With DFT (r2SCAN), we obtain for TaSbO4 (space group C2/c) a formation energy of -2.30 eV per atom. With DFT (r2SCAN), we obtain for Ca3Ti2O7 (space group Pnma) a formation energy of -3.41 eV per atom. When Ca3Ti2O7 (Cmc21) is measured, the formation enthalpy is -3950.5 kJ/mol (298 K).